{"formula": "triclinic Gd₅Y₁₁O₂₄(001)", "sg": "P1, triclinic", "case": "Y₃O₄-terminated, with GdO₂ beneath, from the bulk band edges", "xc": "HSE", "surface EA [eV]": 0.23}